1. Pd₅Ge₂Si₃ [C2/m]: MACE-MPA-0 (machine-learned potential) unit cell volume 321.4 Å³, number of formula units Z 2
2. MnOsSi2 [P21]: r2SCAN meta-GGA unit cell volume 103.4 Å³, number of formula units Z 2
3. NdFeO₃ perovskite: PBE0 unit cell volume (Z = 4) 237.0 Å³
4. PdInSb [F-43m]: r2SCAN meta-GGA unit cell volume (Z = 4) 271.3 Å³
5. Na₂ZnSnSSe₃ [Cm]: HSE06 hybrid DFT unit cell volume (Z = 2) 408.4 Å³
6. BeCu₂TiSe₄ [I-42m]: r2SCAN meta-GGA unit cell volume 328.3 Å³, number of formula units Z 2, volume per atom 20.52 Å³
7. Ba₄MnCuSi₆ [Fmm2]: GGA-PBEsol (remark: not the ground state) unit cell volume (48 atoms) 1185 Å³, volume per atom 24.69 Å³
8. AgIO₃ [P2₁2₁2₁]: r2SCAN meta-GGA unit cell volume 315.2 Å³, number of formula units Z 4